r2SCAN+U predicts that Pb2Mn(BO3)2 [C2/m] has an effective mass of electrons of 0.51 m_e.

HSE06 gives Cd3Mg5S6Se2 [P3m1] an effective mass of electrons of 0.26 m_e.

r2SCAN predicts that Sr2Y2Cu2O7 [Ima2] has an effective mass of electrons of 1.10 m_e.

r2SCAN+rVV10 gives C8H10Cu2I3NO2 [P-1] an effective mass of electrons of 6.00 m_e.

rVV10 gives C6F6 [P21/c] an effective mass of electrons of 0.67 m_e.

r2SCAN+rVV10 gives Ge(NH3)2F4 [P21/c] an effective mass of electrons of 0.55 m_e.

mTASK gives YScIn2N4 [P-42m] an effective mass of electrons of 0.27 m_e.

r2SCAN gives Nd3NiGaSe7 [P63] an effective mass of electrons of 5.60 m_e.